DFT results

At the GLLB-SC level, B7As3Sb4 (R3) (-3.6% biaxial strain in the (0001) plane, other dimensions held) shows a theoretical E_gap of 1.0 eV.
At the r2SCAN+rVV10 level, ZnSn₂Se₄ (C2) shows a cell volume per atom of 29 Å³/atom.
At the r²SCAN level, Ru₂CrSn (Fm3̄m) shows a wavelength at the reflectance minimum of 400 nm and a dip reflectance of 54 %.
According to r2SCAN+rVV10, KUS₂ (R3̄m) has an absorption cross section per unit volume of a small sphere in water from 400 to 700 nm of 4.7 μm²/μm³ and an absorption cross section per unit volume of a small sphere in water from 700 to 1350 nm of 12 μm²/μm³.